DFT results

| formula | space group | case | method | remark | result |
|---|---|---|---|---|---|
| C16H12F3NO4 | P-1 | - | r2SCAN+rVV10 | - | per-atom electron population of the occupied N(2p) states 3.4; barycentre of the filled part of the N 2p band referenced to the valence band edge Ev -6.93 eV; per-atom electron population of the occupied F(2p) states 5.1; barycentre of the filled part of the F 2p band referenced to the valence band edge Ev -6.20 eV |
| Pd2Au3Sn2 | #12 | - | DFT-r2SCAN | - | Vzz(Pd) -4.03 ×10²¹ V/m²; EFG asymmetry parameter η at the Pd site 0.10; magnitude of e²qQ/h at the Pd site 64.3 MHz; highest-frequency Pd NQR line 19.2 MHz; Vzz(Sn) -13.3 ×10²¹ V/m²; EFG asymmetry parameter η at the Sn site 0.22 |
| MgGe2O5 | #2 | N on the O site, site 2i at 0.41 0.2 0.0, in the growth that favours it most | r2SCAN with HSE06 band edges | - | formation energy for EF in the middle of the band gap 2.64 eV |
| amorphous S58Ge22In14Se6 | - | - | r2SCAN+rVV10 | a learned potential made the glass | mass density 3.52 g/cc |
| ScAgO2 | #194 | - | DFT-PBEsol | - | mean atomic volume 13.5 Å3/atom |
| Mn2Rh5Cu | #139 | at 12 GPa | DFT-PBEsol | not the ground state | volume change -4.633 % |
| Mg7YZn5 | #5 | - | DFT-HSE06 | - | N(E) within ~0.4 eV of EF 0.270 states/eV per atom |
| Zr3C2P | #194 | - | DFT-r2SCAN | - | mean atomic volume 14.9 Å3/atom |
| Zr4C2BiP | P-6m2 | - | DFT-r2SCAN | - | N(EF) 0.46 per eV per atom |
| BaCaAu2Ge2 | #164 | - | DFT-r2SCAN | - | magnitude of e²qQ/h at the Ca site 1.61 MHz; highest-frequency Ca NQR line 0.345 MHz; Vzz(Ge) 8.63 ×10²¹ V/m²; EFG asymmetry parameter η at the Ge site 0.00; magnitude of e²qQ/h at the Ge site 40.9 MHz; highest-frequency Ge NQR line 6.82 MHz |
| ZnMnAl4Se8 | #5 | at 600 K | DFT-r2SCAN | - | cubic force at classical thermal amplitudes (% of harmonic) 25; four-phonon percentage of the total scattering rate of heat-carrying phonons 14; Wigner coherence term as a percentage of total κL 4 |
| largely disordered CaNi gate electrode on amorphous Al2O3, interfacial oxygen 7 nm⁻² | - | - | r2SCAN with HSE06 band edges | a learned potential made the glass; doubtful | barrier height ΦBp 5.344 eV |